Simulation summary

[r2SCAN+rVV10] C3H5N7O5 in No. 4: electron mass parallel to the b-axis = 2.9 m0, electron effective mass along a = 10 m0